Calculated properties

B2 GdRh
functional: r2SCAN+D4
total magnetic moment per formula unit: 6.95 μB

silver iridium oxide (AgIrO3) (space group P-1, no. 2)
functional: r²SCAN
net moment per formula unit: 0.00 μB

TiVBr6 (space group P-31m)
functional: r2SCAN+D3(BJ)
total magnetic moment: 0.00 μB/formula unit

CuLiSb2Te4 (space group R3m, no. 160)
functional: r²SCAN
net moment: 0.00 μB/formula unit

rubidium magnesium manganese chloride (RbMgMnCl6) (space group C2, no. 5)
functional: r2SCAN+rVV10
total magnetic moment: 4.00 μB per formula unit

delafossite CuInO2 (space group R-3m, no. 166)
functional: r2SCAN+rVV10
net moment: 0.00 μB per formula unit

EuSe2 (space group I4/mcm)
functional: optB88-vdW
net magnetic moment: 6.95 μB per formula unit

MnO5Se2 (space group C2/c, no. 15)
functional: r2SCAN+U
magnetic moment per formula unit: 0.00 μB

Ni3GeSi5 (space group P-3m1)
functional: r²SCAN
net moment: 0.00 μB/formula unit

intermetallic Y2MnIr3 (space group P63/mmc, no. 194)
functional: r²SCAN
magnetic moment: 0.00 μB/formula unit

Ni7Al6Si2 (space group R-3m)
functional: r²SCAN
net magnetic moment per formula unit: 0.00 μB

lead copper iodide (PbCuI3) (space group R-3, no. 148)
functional: r2SCAN+rVV10
total magnetic moment per formula unit: 0.00 μB

iron molybdenum silicide (FeMoSi2) (space group P21, no. 4)
functional: GGA-PBE
remark: other calculations of this phase find no net moment
net moment: 0.71 μB per formula unit

radium gold hydride (Ra3AuH5) (space group P63/mmc, no. 194)
functional: r²SCAN
magnetic moment per formula unit: 0.00 μB

lithium chromium nitride (LiCr2N3) (space group P-3m1, no. 164)
functional: r²SCAN
remark: the magnetic order is undecided
total spin moment: 0.00 μB/formula unit

barium yttrium iron oxide (Ba2YFe3O8) (space group P4/mmm, no. 123)
functional: r2SCAN+U
total spin moment: 0.00 μB/formula unit

scandium aluminum oxide (Sc7Al9O24) (space group Cm, no. 8)
functional: r²SCAN
net magnetic moment: 0.00 μB/formula unit

AgAl2BrTe3 (space group Cm, no. 8)
functional: r2SCAN+rVV10
net magnetic moment: 0.00 μB/formula unit

Ba2La3Nb2O15Ti2 (space group P-3c1, no. 165)
functional: r²SCAN
remark: the magnetic order is undecided
magnetic moment per formula unit: 1.00 μB

zinc-blende HgSe
functional: r2SCAN+rVV10
net magnetic moment: 0.00 μB/formula unit

C2N2NiS2 (space group C2/m, no. 12)
functional: LDA+U
remark: other calculations of this phase find no net moment
total magnetic moment: 2.00 μB/formula unit

intermetallic MgSm2Y (space group P4mm, no. 99)
functional: HISS
remark: another spin order may be lower
total spin moment per formula unit: 14.62 μB

B2Mn2NiO6 (space group P21212, no. 18)
functional: r²SCAN
total spin moment per formula unit: 0.00 μB

PbCdNiO4 (space group Imma)
functional: r2SCAN+U
magnetic moment per formula unit: 0.00 μB

Be12O21Sb4 (space group P1, no. 1)
functional: r²SCAN
magnetic moment per formula unit: 0.00 μB

intermetallic PrNi5 (space group P6/mmm, no. 191)
functional: vdW-DF2
remark: 4f moments left out
net magnetic moment: 1.46 μB/formula unit

tantalum niobium boride (TaNbB2) (space group Amm2, no. 38)
functional: r²SCAN
net moment per formula unit: 0.00 μB

MnTe4 (space group P4/mcc)
functional: GGA-PBEsol
remark: not the ground state
total spin moment per formula unit: 2.75 μB

intermetallic PtCoNiAl (space group P4mm, no. 99)
functional: GGA-PBEsol
remark: another spin order may be lower
net moment: 1.41 μB/formula unit

europium copper phosphide (EuCu4P12) (space group Im-3, no. 204)
functional: PBE+U
remark: another spin order may be lower
total magnetic moment: 7.05 μB per formula unit

gadolinium copper tantalum oxide (Gd7Cu16TaO32) (space group P1, no. 1)
functional: r2SCAN+U
total magnetic moment: 0.00 μB per formula unit

potassium copper fluoride (K2CuF4) (space group I4/mmm, no. 139)
functional: LDA
remark: not the ground state
magnetic moment: 0.00 μB/formula unit